Simulation summary

With DFT-r2SCAN, we obtain for Sm2O3 in P-3m1 a Pugh's ratio B/G of 2.84, a vl of 5.17 km/s, a shear-wave speed cs of 2.53 km/s, an average sound speed v_avg of 2.84 km/s, a ΘD of 346 K and a minimum lattice thermal conductivity κ_min of 0.95 W/m·K. Experiment gives Sm2O3 (phase not stated) a Debye temperature of 426 K.

With DFT-r2SCAN, we obtain for As2Cu2Sc in P-3m1 (remark: metallic, and in good metals electrons carry most of the heat) a Pugh's ratio B/G of 3.16, a vl of 4.83 km/s, a shear-wave speed cs of 2.28 km/s, an average sound speed v_avg of 2.56 km/s, a ΘD of 296 K and a minimum lattice thermal conductivity κ_min of 0.79 W/m·K.

With r²SCAN+rVV10, we obtain for Ca2SnBi6 in C2/m (remark: metallic, and in good metals electrons carry most of the heat) a Pugh's ratio B/G of 2.25, a vl of 2.61 km/s, a shear-wave speed cs of 1.38 km/s, an average sound speed v_avg of 1.54 km/s, a ΘD of 146 K and a minimum lattice thermal conductivity κ_min of 0.30 W/m·K.

Calculations on AlBHO9P2Rb in P21/c with DFT-r2SCAN yield a Pugh's ratio B/G of 1.50, a vl of 5.78 km/s, a shear-wave speed cs of 3.43 km/s, an average sound speed v_avg of 3.80 km/s, a ΘD of 495 K and a minimum lattice thermal conductivity κ_min of 1.3 W/m·K.